{"formula": "rhombohedral Ba-Ca compound BaCa6", "sg": "R-3, no. 148", "xc": "SOGGA", "remark": "doubtful: it includes the strain energy of another functional's geometry", "formation energy [eV atom⁻¹]": 0.0}
{"formula": "tetragonal Zn2InSe4 (zinc indium selenide)", "sg": "I-4, no. 82", "xc": "r²SCAN", "r2SCAN resistivity of a square wire of width 8 nm at room temperature, including any spin-orbit correction [μΩ cm]": 85.0, "electron momentum relaxation time at room temperature (Drude model) [fs]": 10.78, "Ziman resistivity ρ_e-ph at T = 77 K (r²SCAN plus SOC correction, if any) [μΩ cm]": 12.28, "r2SCAN plasma frequency [eV]": 2.75, "(1/ρ)(dρ/dT) of the phonon-limited resistivity at room temperature in r2SCAN with any SOC correction [% per K]": 0.347, "maximum-to-minimum directional resistivity ratio from r2SCAN with any spin-orbit coupling correction": 1.08}
{"formula": "cubic La3S4 (lanthanum sulfide)", "sg": "I-43d, no. 220", "experimental value": "formation enthalpy = -401 kcal/mol (298 K)", "xc": "PBE", "formation energy [eV atom⁻¹]": -2.2}
{"formula": "orthorhombic Ca2WO5 (calcium tungsten oxide)", "sg": "Pnma, no. 62", "xc": "r²SCAN", "cohesive energy with SOC [eV atom⁻¹]": 6.17}
{"formula": "hexagonal Sc6FeSb2 (scandium iron antimonide)", "sg": "P-62m, no. 189", "xc": "r²SCAN", "saturation magnetization [T]": 0.045, "Fermi-level spin polarization [%]": 56}
{"formula": "tetragonal Y-Zn compound YZn8", "sg": "I4/mmm, no. 139", "xc": "r²SCAN", "formation energy [eV atom⁻¹]": -0.1}
{"formula": "beta-lithium orthotantalate", "xc": "HSE06", "magnetic moment per atom [Bohr magnetons per atom]": 0.0}
{"formula": "Sr4La2AlInO2", "sg": "I4/mmm", "xc": "vdW-DF-C09", "formation energy [eV atom⁻¹]": -1.5}
{"formula": "monoclinic La-Rh-Sn compound La3RhSn3", "sg": "C2/m, no. 12", "xc": "r²SCAN", "DOS(E_F) [per eV per atom]": 0.60}
{"formula": "monoclinic Zr-Zn-Ga compound ZrZnGa", "sg": "C2/m, no. 12", "xc": "HSE06", "formation energy [eV atom⁻¹]": -0.5}
{"formula": "triclinic C6H6NO8PrS", "sg": "P-1, no. 2", "xc": "r2SCAN+rVV10", "average phonon frequency of the N atoms [cm-1]": 863, "average phonon frequency of the H atoms [cm-1]": 1680, "average phonon frequency of the Pr atoms [cm-1]": 142, "average phonon frequency of the C atoms [cm-1]": 887, "average phonon frequency of the O atoms [cm-1]": 488, "average phonon frequency of the S atoms [cm-1]": 684}
{"formula": "B20 ruthenium monosilicide", "case": "point defect W(Ru), 1 out of 16", "xc": "HSE06", "remark": "doubtful: the moment doesn't fit the electron count, so bands are partly filled on this k-mesh", "computed ε(lowest unoccupied) − ε(highest occupied) [eV]": 0.000, "M_tot per cell [Bohr magnetons]": 0.700, "maximum spin magnetic moment on a single atom [Bohr magnetons]": 0.276}
{"formula": "RhAsO4", "sg": "I41md", "xc": "r2SCAN+SOC", "remark": "The undoped crystal's own electrons and holes change the coefficient by 10 μV/K or more up to 10¹⁹ per cm³ at 300 K, up to 10²⁰ at 600 K and up to 10²¹ at 900 K, and the second set's often at heavier doping and lower temperature too. Those values, of which some even have their sign reversed, hang on the gap, and on giving electrons and holes the same relaxation time. r2SCAN usually makes a gap too narrow. HSE06 gives these bands a gap of 1.50 eV", "intrinsic Seebeck coefficient at room temperature with DOS scattering [uV/K]": -463, "intrinsic Seebeck coefficient at 600 K with DOS scattering [uV/K]": -256, "intrinsic Seebeck coefficient at 900 K with DOS scattering [uV/K]": -187}
{"formula": "KAuPaTe4", "sg": "P21/m", "xc": "r2SCAN+rVV10", "formation energy [eV atom⁻¹]": -0.8}
{"formula": "triclinic Ba6Bi5AuCl30 (barium bismuth gold chloride)", "sg": "P-1, no. 2", "xc": "HSEsol", "atomic volume [Å³ per atom]": 32}
{"formula": "HfO2", "sg": "Pca21", "case": "Si on Hf's site next to interstitial O", "xc": "PBE0", "remark": "some electrons of Si_Hf–O_i(-4) may be the host's own", "(-4/-2) defect level above the top of the valence band [eV]": 5.78}